First-principles data

NaZnAl [Pnma] by r2SCAN, intrinsic part, bands filled at 300 K -> spin Hall conductivity in r2SCAN 65 ħ/e S/cm, spin Hall conductivity in r2SCAN with the spin along its own flow 50 ħ/e S/cm